PBEsol predicts that Si: silicon with 3 N added, in charge state +1, structure 193ea8 has a ΔE vs. initial structure of -0.54 eV.